First-principles data

Within r²SCAN, K3TeO3F3 [R3] is found to have an electron effective mass in the ab plane of 0.83 m_e and an electron effective mass along c of 0.76 m_e. Within r²SCAN, the Ca2ZnAsN (10-1) surface [P21/m] (outermost layer As, subsurface CaZn) is found to have a filled surface-state level above Ev of 0.12 eV, a depth of empty surface states below the conduction band minimum of 0.43 eV and an azimuthally averaged tensile surface stress of -0.8 N/m. 68.8HfO2·20.1ZrO2·5.8Y2O3·5.3TiO2 glass was studied in r2SCAN+rVV10 (remark: a learned potential made the glass; this method failed its lab check; its conductivities tend to be low), where its Allen–Feldman thermal conductivity κAF at T = 600 K equals 1.02 W/m·K. Within SevenNet-0 (machine-learned potential), Ir3Ag4Cu [P2/m] (remark: without LO-TO splitting) is found to have a maximum zone-center phonon frequency (no LO-TO splitting) of 199 cm-1. Within HSE06, Fr2Pu3S6 [C2/m] is found to have a calculated band gap in one spin channel of 4.19 eV. Within HSE06+SOC, hole transport in BaSc2(SeO3)4 [P-1] is found to have a thermoelectric power (TEP) at 300 K with doping of 1e+18 per cubic centimetre of 603 μV K⁻¹, a thermoelectric power (TEP) at 300 K with doping of 1e+19 per cubic centimetre of 406 μV K⁻¹, a thermoelectric power (TEP) at 300 K with doping of 1e+20 per cubic centimetre of 220 μV K⁻¹ and a thermoelectric power (TEP) at 300 K with doping of 1e+21 per cubic centimetre of 88 μV K⁻¹. In experiments on SnSe (Pnma), the smallest direct gap is 1.3 eV. orthorhombic SnSe [Pnma] (based on the r²SCAN-rVV10 crystal structure) was studied in r2SCAN0, where its calculated smallest direct band-gap energy Eg,dir equals 2.10 eV. Within r²SCAN, Ba3InGaSn2 [Imm2] is found to have a shear elastic modulus of 21.0 GPa, a tensile modulus of 51.8 GPa, a negative ratio of transverse to axial strain of 0.23, a density of 5.38 g cm⁻³, a bulk modulus of 32.4 GPa and an A^U of 0.30. Zn2OF2 [Ibam] was studied in r2SCAN shifted to the HSE06 gap, where its n (E ∥ a, λ = 589 nm) equals 1.71, its refractive index nb at 589 nm equals 1.68 and its refractive index for 589 nm light polarised parallel to the c-axis equals 1.70. Within r²SCAN, HfTi3Ga4 [Pmma] is found to have a formation energy per atom of -0.46 eV per atom. CdGeSe [P3m1] was studied in LDA, where its Debye temperature derived from elastic moduli equals 235.1 K. Within r2SCAN+rVV10, the Ba5SiO4Br6 (110) surface [C2/c] (outermost layer half a layer of Br, subsurface Br and Ba) is found to have a specific surface energy of 0.38 J m⁻². Within r2SCAN+rVV10, Ir(001) on NaTaO3(120) (orthorhombic perovskite structure) (remark: this method failed a lab check: a work of adhesion's change between two substrates) is found to have an ideal work of separation of 1.32 J m⁻², a work of adhesion (limited to the metal's work of cohesion) of 1.32 J m⁻² and a contact angle θ of 129 deg. ordered Ta0.5Nb0.5W0.5Mo0.5 [P4mm] was studied in r²SCAN, where its N(EF) with SOC equals 0.59 per eV per atom. Within r2SCAN+rVV10, CaCl2·2H2O [Pbcn] is found to have an average on-site force constant of Ca of 118 N/m, an average on-site force constant of O of 568 N/m, an average on-site force constant of H of 269 N/m and an average on-site force constant of Cl of 54 N/m. Al2Te3 [Cc] was studied in PBEsol, with the gap widened to HSE06's, where its ion-clamped dielectric constant (Eg increased to the HSE06 value) equals 7.2 and its static relative permittivity εr with the bandgap opened to match HSE06 equals 10.1. An interstitial hydrogen atom in CaSi(BO3)2 [R-3] was studied in r2SCAN with HSE06 band edges, where its ε(+/−) − Ev equals 4.32 eV and its Ec − ε(+/−) equals 3.53 eV. The complex formed by a silicon-site vacancy and arsenic substituting for silicon in α-quartz SiO2 was studied in HSE06 (remark: As_Si–v_Si(+1) may not be converged; shallow levels aren't counted), where its max. stable charge state equals 1 e. Within DD-PBE0, ordered MgSe0.5Te0.5 [P4/mmm] (+2.25% shear deformation between [100] and [001]) is found to have a calculated Eg (direct) of 1.547 eV. Within HSE06, LiAgBaF6 [P312] is found to have a calculated smallest direct band-gap energy Eg,dir of 3.01 eV. Within r2SCAN+U, Ca2TiNbO6 [P21/m] is found to have a K/μ of 1.88, a longitudinal sound velocity vL of 8.02 km/s, a S-wave velocity VS of 4.47 km/s, an average speed of sound of 4.98 km/s, a Debye temperature (ΘD) of 649 K and a minimum lattice thermal conductivity of 1.8 W/m·K. RbNa2BiCl6 [R3] was studied in r2SCAN+rVV10 shifted to the HSE06 gap, where its E_onset (direct absorption, α = 1/μm) equals 5.15 eV, its calculated absorption onset energy minus bandgap equals 0.11 eV, its E_onset (direct absorption, α = 10/μm) equals 5.24 eV, its linear absorption coefficient (direct transitions, 589 nm) equals 0.00 per μm and its ideal solar conversion efficiency of a 0.5 micron thick PV cell without phonon-assisted absorption equals 0.0 %. Within r2SCAN+rVV10, CuNCO [Cm] is found to have a mean atomic volume of 12.5 Å3/atom. ordered Hf0.75Zr0.25As0.5P0.5 [P3m1] was studied in r²SCAN (remark: metallic, and in good metals electrons carry most of the heat), where its K/μ equals 1.67, its longitudinal sound velocity vL equals 5.26 km/s, its S-wave velocity VS equals 3.04 km/s, its average speed of sound equals 3.37 km/s, its Debye temperature (ΘD) equals 377 K and its minimum lattice thermal conductivity equals 0.89 W/m·K. Ag4Au2In3 [P-1] was studied in r²SCAN, where its avg. Bader vol. (Ag) equals 18.1 Å^3, its avg. Bader vol. (Au) equals 21.7 Å^3 and its avg. Bader vol. (In) equals 18.1 Å^3. FeGaIn [Pmmm] (spin polarisation off) was studied in r²SCAN, where its density of states within about 0.4 eV of the Fermi energy equals 0.750 states/eV per atom. A neutral magnesium-site vacancy (next to 1 Ca, 10 Mg and 1 Zr) in CaMg14Zr [P-6m2] (32-atom supercell, referenced to the pure elements) was studied in PBEsol (remark: doubtful), where its formation energy equals 0.64 eV. Within r²SCAN, La2ThGeNb2O12 [C2/c] is found to have a formation energy per atom of -3.28 eV per atom. Cs2RbK3Br6 [C2/m] was studied in HSE06, where its calculated smallest direct band-gap energy Eg,dir equals 5.54 eV, its calculated band gap with SOC equals 5.37 eV and its calculated lowest direct bandgap including spin-orbit interaction equals 5.37 eV. Within r2SCAN with HSE06 band edges, a rhodium-site vacancy in RhPSe [P213] (remark: further charges may be stable) is found to have an emission FWHM at 300 K for hole capture in charge state -1 of 0.20 eV. C6H3ClF5N [P-1] was studied in r2SCAN+rVV10, where its EFG Vzz (N) equals 4.03 ×10²¹ V/m², its electric field gradient asymmetry η at the nitrogen nucleus equals 0.13, its modulus of the nitrogen nuclear quadrupole coupling e²Qq/h equals 1.99 MHz, its max. NQR freq. (N) equals 1.56 MHz, its EFG Vzz (Cl) equals 1.83 ×10²¹ V/m² and its electric field gradient asymmetry η at the chlorine nucleus equals 0.99. FePd2Pt5 [I4/mmm] was studied in r2SCAN+SOC, where its magnetocrystalline anisotropy K equals 3.65 MJ/m³, its magnetic anisotropy energy (MAE) equals 2.7 meV per magnetic atom, its magnetocrystalline anisotropy field μ₀H_A equals 16 T, its hardness parameter κ equals 3.74, its BH_max limit equals 65 kJ/m³ and its spin-only magnetisation equals 0.57 T.